{"formula": "BiRu2O7", "sg": "I212121", "xc": "r2SCAN", "average Bader volume per Bi atom [Å3]": 16.0, "average Bader volume per Ru atom [Å3]": 9.8, "average Bader volume per O atom [Å3]": 13.5}